First-principles data

r2SCAN+rVV10 gives C2H7AgN6O (space group P21/c) a mean electron effective mass of 3.10 m_e.